When the Sn(Bi) defect in Bi4O12Ti3 (Pc, monoclinic) (2a site at (0.45, 0.25, 0.74)) is calculated with r2SCAN with HSE06 band edges, the ZPL energy for hole capture by the -1 charge state is 2.00 eV, the Franck-Condon shift dFC for capture of a hole by a center of charge -1 is 1.04 eV, the mean phonon energy ħω for hole capture at q = -1 is 46 meV, the lower limit of the Huang-Rhys parameter for hole capture at q = -1 is 22.6, the classical barrier height Eb for nonradiative h⁺ capture at q = -1 is 0.22 eV and the emission peak energy for radiative hole capture in charge state -1 is 0.96 eV.

We ran r2SCAN with HSE06 band edges on the N(O) defect in YAM (Al2O9Y4) (4e site (0.43, 0.24, 0.62)) and found that its E_ZPL (electron capture, initial charge 0) is 3.63 eV, its structural relaxation energy after a defect of charge 0 captures an electron is 1.36 eV, its average phonon energy ⟨ħω⟩ for electron trapping at a defect of charge 0 is 64 meV, its lower limit of the Huang-Rhys parameter for electron capture at q = 0 is 21.2 and its free-to-bound emission peak (radiative electron capture, initial q = 0) is 2.26 eV.